crystal & space group & theory & alloy formation enthalpy from the P41212 parent compounds SiO$_2$ and GeO$_2$ [meV atom⁻¹] \\
\hline
SiGeO4 & C2221 & LDA & 14.08 \\